Calculated properties

Within r2SCAN, the (113) surface of tetragonal MgNi<sub>3</sub>Pd<sub>4</sub> [P4/mmm] is found to have a surface energy of 1.63 J/m2.